Computed values

HSE06 + SOC run on CuAu-ordered Ga2SbAs (P-4m2), valence-band holes finished: Seebeck coefficient at 300 K and a carrier concentration of 1e+18 cm⁻³ = 336 μV K⁻¹, Seebeck coefficient at 300 K and a carrier concentration of 1e+19 cm⁻³ = 182 μV K⁻¹, Seebeck coefficient at 300 K and a carrier concentration of 1e+20 cm⁻³ = 76 μV K⁻¹
r²SCAN + SOC run on sillenite Bi12TiO20, n-type conduction finished: Seebeck coefficient at 300 K and a carrier concentration of 1e+18 cm⁻³ = -542 μV K⁻¹, Seebeck coefficient at 300 K and a carrier concentration of 1e+19 cm⁻³ = -345 μV K⁻¹, Seebeck coefficient at 300 K and a carrier concentration of 1e+20 cm⁻³ = -162 μV K⁻¹, Seebeck coefficient at 300 K and a carrier concentration of 1e+21 cm⁻³ = -44 μV K⁻¹
HSE06 + SOC run on Ba3Si2B6O16 (P-1), valence-band holes (remark: The holes are so heavy that they may hop rather than move in bands, which the calculation assumes) finished: Seebeck coefficient at 300 K and a carrier concentration of 1e+18 cm⁻³ = 754 μV K⁻¹, Seebeck coefficient at 300 K and a carrier concentration of 1e+19 cm⁻³ = 556 μV K⁻¹, Seebeck coefficient at 300 K and a carrier concentration of 1e+20 cm⁻³ = 358 μV K⁻¹, Seebeck coefficient at 300 K and a carrier concentration of 1e+21 cm⁻³ = 169 μV K⁻¹
HSE06 + SOC run on HgZnSe2 (Cm), n-type conduction finished: Seebeck coefficient at 300 K and a carrier concentration of 1e+18 cm⁻³ = -179 μV K⁻¹, Seebeck coefficient at 300 K and a carrier concentration of 1e+19 cm⁻³ = -57 μV K⁻¹
HSE06 + SOC run on indium trinitrate (Cc), n-type conduction (remark: The electrons are so heavy that they may hop rather than move in bands, which the calculation assumes) finished: Seebeck coefficient at 300 K and a carrier concentration of 1e+18 cm⁻³ = -766 μV K⁻¹, Seebeck coefficient at 300 K and a carrier concentration of 1e+19 cm⁻³ = -567 μV K⁻¹, Seebeck coefficient at 300 K and a carrier concentration of 1e+20 cm⁻³ = -369 μV K⁻¹, Seebeck coefficient at 300 K and a carrier concentration of 1e+21 cm⁻³ = -169 μV K⁻¹
HSE06 + SOC run on SiTe2 (I-42d), holes finished: Seebeck coefficient at 300 K and a carrier concentration of 1e+18 cm⁻³ = 403 μV K⁻¹, Seebeck coefficient at 300 K and a carrier concentration of 1e+19 cm⁻³ = 214 μV K⁻¹, Seebeck coefficient at 300 K and a carrier concentration of 1e+20 cm⁻³ = 80 μV K⁻¹, Seebeck coefficient at 300 K and a carrier concentration of 1e+21 cm⁻³ = 51 μV K⁻¹
r²SCAN + SOC run on alpha-BaZr(PO4)2 (C2/m), holes finished: Seebeck coefficient at 300 K and a carrier concentration of 1e+18 cm⁻³ = 723 μV K⁻¹, Seebeck coefficient at 300 K and a carrier concentration of 1e+19 cm⁻³ = 524 μV K⁻¹, Seebeck coefficient at 300 K and a carrier concentration of 1e+20 cm⁻³ = 326 μV K⁻¹, Seebeck coefficient at 300 K and a carrier concentration of 1e+21 cm⁻³ = 133 μV K⁻¹
r²SCAN + SOC run on CsBaPS4 (Pnma), valence-band holes finished: Seebeck coefficient at 300 K and a carrier concentration of 1e+18 cm⁻³ = 623 μV K⁻¹, Seebeck coefficient at 300 K and a carrier concentration of 1e+19 cm⁻³ = 425 μV K⁻¹, Seebeck coefficient at 300 K and a carrier concentration of 1e+20 cm⁻³ = 228 μV K⁻¹, Seebeck coefficient at 300 K and a carrier concentration of 1e+21 cm⁻³ = 48 μV K⁻¹
HSE06 + SOC run on Ta2Co2AlSb (I-42d), valence-band holes finished: Seebeck coefficient at 300 K and a carrier concentration of 1e+18 cm⁻³ = 540 μV K⁻¹, Seebeck coefficient at 300 K and a carrier concentration of 1e+19 cm⁻³ = 343 μV K⁻¹, Seebeck coefficient at 300 K and a carrier concentration of 1e+20 cm⁻³ = 166 μV K⁻¹, Seebeck coefficient at 300 K and a carrier concentration of 1e+21 cm⁻³ = 74 μV K⁻¹
r²SCAN + SOC run on CaGaTaO5 (C2/c), n-type conduction finished: Seebeck coefficient at 300 K and a carrier concentration of 1e+18 cm⁻³ = -489 μV K⁻¹, Seebeck coefficient at 300 K and a carrier concentration of 1e+19 cm⁻³ = -294 μV K⁻¹, Seebeck coefficient at 300 K and a carrier concentration of 1e+20 cm⁻³ = -126 μV K⁻¹, Seebeck coefficient at 300 K and a carrier concentration of 1e+21 cm⁻³ = -65 μV K⁻¹
r²SCAN + SOC run on Ca4Sb2Te (I-42d), electrons (remark: The undoped crystal's own electrons and holes change the coefficient by 10 μV/K or more up to 10¹⁸ per cm³ at 900 K, and the second set's often at heavier doping and lower temperature too. Those values hang on the gap, and on giving electrons and holes the same relaxation time. r2SCAN usually makes a gap too narrow. HSE06 gives these bands a gap of 1.66 eV) finished: Seebeck coefficient at 300 K and a carrier concentration of 1e+18 cm⁻³ = -683 μV K⁻¹, Seebeck coefficient at 300 K and a carrier concentration of 1e+19 cm⁻³ = -485 μV K⁻¹, Seebeck coefficient at 300 K and a carrier concentration of 1e+20 cm⁻³ = -289 μV K⁻¹, Seebeck coefficient at 300 K and a carrier concentration of 1e+21 cm⁻³ = -114 μV K⁻¹
r²SCAN + SOC run on In2SeS (R3m), holes (remark: The undoped crystal's own electrons and holes change the coefficient by 10 μV/K or more up to 10¹⁸ per cm³ at 300 K, up to 10¹⁹ at 600 K and up to 10²⁰ at 900 K, and the second set's often at heavier doping and lower temperature too. Those values, of which some even have their sign reversed, hang on the gap, and on giving electrons and holes the same relaxation time. r2SCAN usually makes a gap too narrow. HSE06 gives these bands a gap of 0.49 eV) finished: Seebeck coefficient at 300 K and a carrier concentration of 1e+18 cm⁻³ = 472 μV K⁻¹, Seebeck coefficient at 300 K and a carrier concentration of 1e+19 cm⁻³ = 295 μV K⁻¹, Seebeck coefficient at 300 K and a carrier concentration of 1e+20 cm⁻³ = 118 μV K⁻¹, Seebeck coefficient at 300 K and a carrier concentration of 1e+21 cm⁻³ = 29 μV K⁻¹
r²SCAN + SOC run on La3Y13O24 (C2), holes finished: Seebeck coefficient at 300 K and a carrier concentration of 1e+18 cm⁻³ = 674 μV K⁻¹, Seebeck coefficient at 300 K and a carrier concentration of 1e+19 cm⁻³ = 476 μV K⁻¹, Seebeck coefficient at 300 K and a carrier concentration of 1e+20 cm⁻³ = 278 μV K⁻¹, Seebeck coefficient at 300 K and a carrier concentration of 1e+21 cm⁻³ = 79 μV K⁻¹
r²SCAN + SOC run on BaTaSe3 (P63/mmc), electrons (remark: The undoped crystal's own electrons and holes change the coefficient by 10 μV/K or more up to 10²¹ per cm³ at 300 K, up to 10²¹ at 600 K and up to 10²¹ at 900 K, and the second set's often at heavier doping and lower temperature too. Those values, of which some even have their sign reversed, hang on the overlap, and on giving electrons and holes the same relaxation time. r2SCAN can close a real gap) finished: Seebeck coefficient at 300 K and a carrier concentration of 1e+18 cm⁻³ = 3 μV K⁻¹, Seebeck coefficient at 300 K and a carrier concentration of 1e+19 cm⁻³ = 3 μV K⁻¹, Seebeck coefficient at 300 K and a carrier concentration of 1e+20 cm⁻³ = 4 μV K⁻¹, Seebeck coefficient at 300 K and a carrier concentration of 1e+21 cm⁻³ = 13 μV K⁻¹
HSE06 + SOC run on SrTeO3 (P21/c), electrons finished: Seebeck coefficient at 300 K and a carrier concentration of 1e+18 cm⁻³ = -566 μV K⁻¹, Seebeck coefficient at 300 K and a carrier concentration of 1e+19 cm⁻³ = -368 μV K⁻¹, Seebeck coefficient at 300 K and a carrier concentration of 1e+20 cm⁻³ = -177 μV K⁻¹, Seebeck coefficient at 300 K and a carrier concentration of 1e+21 cm⁻³ = -39 μV K⁻¹
r²SCAN + SOC run on Sr5Ga6O14 (P2_1/c), valence-band holes (remark: The holes are so heavy that they may hop rather than move in bands, which the calculation assumes) finished: Seebeck coefficient at 300 K and a carrier concentration of 1e+18 cm⁻³ = 738 μV K⁻¹, Seebeck coefficient at 300 K and a carrier concentration of 1e+19 cm⁻³ = 540 μV K⁻¹, Seebeck coefficient at 300 K and a carrier concentration of 1e+20 cm⁻³ = 341 μV K⁻¹, Seebeck coefficient at 300 K and a carrier concentration of 1e+21 cm⁻³ = 138 μV K⁻¹